Computed values

1. B$_4$N$_2$AsP [Pm, monoclinic], under 3 GPa pressure: DFT-r2SCAN distance from arsenic to the furthest atom in its first coordination sphere 2.022 Å, volumetric change -1.370 %